DFT results

Fe3Pd4Cu in P4/mmm was studied in r2SCAN, where its absorptive part of the interband relative permittivity at 0.5 eV equals 42, its absorptive part of the interband relative permittivity at 0.75 eV equals 28, its absorptive part of the interband relative permittivity at 1 eV equals 25, its absorptive part of the interband relative permittivity at 1.25 eV equals 25, its absorptive part of the interband relative permittivity at 1.5 eV equals 25 and its absorptive part of the interband relative permittivity at 2 eV equals 23.
Within r2SCAN+rVV10, monoclinic PtLa6Se3S2 in C2/m is found to have an absorptive part of the interband relative permittivity at 3 eV of 3.1 and an absorptive part of the interband relative permittivity at 5 eV of 6.9.